Calculated properties

Ga4Pd2Sc (R-3m, no. 166) (+1% uniaxial strain along [11-20]) was studied in PET-OMAD-S (machine-learned potential), where its cell volume per atom equals 16.4 Å^3/atom.
Within r2SCAN+U, AsCaCrO5 (C2/c, no. 15) (remark: elastically unstable) is found to have a crystal density of 4.31 g cm⁻³.